Calculated properties

Task: estimate the r2SCAN result for the 237Np Mössbauer spectrum of Ca3NpHf2N6 (C2/m).
Answer: isomer shift (IS) at the Np site relative to NpAl2 -16 mm/s

Task: estimate the r²SCAN+rVV10 result for the 237Np Mössbauer spectrum of K4TlNp3Se8 (R-3m).
Answer: isomer shift (IS) at the Np site relative to NpAl2 11 mm/s

Q: What does r²SCAN+rVV10 give for the 237Np Mössbauer spectrum of Sr2MnNpSe5 (Cmc21)?
A: The isomer shift (IS) at the Np site relative to NpAl2 is 2 mm/s.

Q: What does r²SCAN+rVV10 give for the 237Np Mössbauer spectrum of Cs2Ce2NpS6 (C2/m)?
A: The isomer shift (IS) at the Np site relative to NpAl2 is -1 mm/s.